amorphous Al55Hf40Sr5 oxide by r2SCAN+rVV10 (remark: a learned potential made the glass) => constant-volume specific heat (harmonic approximation, 500 K) 0.490 kJ/(kg K), constant-volume specific heat (harmonic approximation, 600 K) 0.512 kJ/(kg K)
amorphous Ge19Te81 by r2SCAN+rVV10 (remark: a learned potential made the glass) => constant-volume specific heat (harmonic approximation, 500 K) 0.211 kJ/(kg K), constant-volume specific heat (harmonic approximation, 600 K) 0.211 kJ/(kg K)
amorphous Al61Mg23Sr16 oxynitride with 47% N by r2SCAN+rVV10 (remark: a learned potential made the glass) => constant-volume specific heat (harmonic approximation, 500 K) 0.845 kJ/(kg K), constant-volume specific heat (harmonic approximation, 600 K) 0.883 kJ/(kg K)
amorphous Y54Hf34Ti12 oxide by r2SCAN+rVV10 (remark: a learned potential made the glass) => constant-volume specific heat (harmonic approximation, 100 K) 0.156 kJ/(kg K), constant-volume specific heat (harmonic approximation, 150 K) 0.237 kJ/(kg K), constant-volume specific heat (harmonic approximation, 200 K) 0.298 kJ/(kg K), constant-volume specific heat (harmonic approximation, 250 K) 0.342 kJ/(kg K), constant-volume specific heat (harmonic approximation, 300 K) 0.373 kJ/(kg K), constant-volume specific heat (harmonic approximation, 400 K) 0.412 kJ/(kg K)